Simulation summary

[Boltzmann equation in PET-MAD, on a structure that the potential relaxed and DFT didn't] cristobalite-type phosphorus oxynitride (I212121, no. 24), temperature: 300: relative coherence contribution to the lattice thermal conductivity at room temperature (BTE, machine-learned potential) = 0.0 %, relative weight of the four-phonon channel in the scattering of phonons that carry heat, from MLIP-based Boltzmann transport at room temperature = 9 %, Λ at κ_cum/κL = 0.5 (MLP-based phonon BTE, 300 K) = 52.8 nm